First-principles data

formula	symmetry	method	remark	result
alpha-GaPO4	-	r2SCAN meta-GGA	signs depend on the cell's orientation	second harmonic generation (SHG) coefficient d11 0.94 pm/V
monoclinic ZnGeAsP	Cc	r2SCAN meta-GGA	signs depend on the cell's orientation	second harmonic generation (SHG) coefficient d32 128 pm/V; second harmonic generation (SHG) coefficient d31 -127 pm/V; second harmonic generation (SHG) coefficient d11 28.0 pm/V; second harmonic generation (SHG) coefficient d12 -3.96 pm/V; second harmonic generation (SHG) coefficient d33 1.30 pm/V; second harmonic generation (SHG) coefficient d13 0.68 pm/V
monoclinic PbGe4O9	C2	r2SCAN meta-GGA	signs depend on the cell's orientation	second harmonic generation (SHG) coefficient d16 0.72 pm/V; second harmonic generation (SHG) coefficient d14 0.72 pm/V; second harmonic generation (SHG) coefficient d23 -0.65 pm/V; second harmonic generation (SHG) coefficient d22 -0.45 pm/V
rhombohedral Sr3Lu4O9	R3	r2SCAN meta-GGA	signs depend on the cell's orientation	second harmonic generation (SHG) coefficient d11 -1.96 pm/V; second harmonic generation (SHG) coefficient d33 0.57 pm/V; second harmonic generation (SHG) coefficient d22 -0.29 pm/V; second harmonic generation (SHG) coefficient d31 0.14 pm/V
Zn3InGaO6	R3m	r2SCAN meta-GGA	signs depend on the cell's orientation	second harmonic generation (SHG) coefficient d33 -3.49 pm/V; second harmonic generation (SHG) coefficient d31 0.65 pm/V; second harmonic generation (SHG) coefficient d22 -0.30 pm/V
4H-ZnS	-	r2SCAN meta-GGA	signs depend on the cell's orientation	second harmonic generation (SHG) coefficient d33 11.4 pm/V; second harmonic generation (SHG) coefficient d31 -4.97 pm/V
tetragonal ordered In0.5Al0.5P	I-42d	r2SCAN meta-GGA	signs depend on the cell's orientation	second harmonic generation (SHG) coefficient d14 35.9 pm/V
monoclinic Au3P11	Cm	r2SCAN meta-GGA	signs depend on the cell's orientation	second harmonic generation (SHG) coefficient d32 60.1 pm/V; second harmonic generation (SHG) coefficient d11 -50.9 pm/V; second harmonic generation (SHG) coefficient d33 -44.9 pm/V; second harmonic generation (SHG) coefficient d13 2.84 pm/V; second harmonic generation (SHG) coefficient d31 -1.94 pm/V; second harmonic generation (SHG) coefficient d12 -0.95 pm/V
trigonal Sr3Ga3SbSi2O14	P321	r2SCAN meta-GGA	signs depend on the cell's orientation	second harmonic generation (SHG) coefficient d11 -0.85 pm/V
Ba4As2S	I-42d	r2SCAN meta-GGA	signs depend on the cell's orientation	second harmonic generation (SHG) coefficient d14 11.8 pm/V
HoNiSb	F-43m	r2SCAN meta-GGA	signs depend on the cell's orientation	second harmonic generation (SHG) coefficient d14 -203 pm/V
KBPO4F	Cc	r2SCAN meta-GGA	signs depend on the cell's orientation	second harmonic generation (SHG) coefficient d12 0.53 pm/V; second harmonic generation (SHG) coefficient d13 -0.40 pm/V; second harmonic generation (SHG) coefficient d32 -0.21 pm/V; second harmonic generation (SHG) coefficient d33 -0.20 pm/V; second harmonic generation (SHG) coefficient d11 0.19 pm/V; second harmonic generation (SHG) coefficient d31 -0.17 pm/V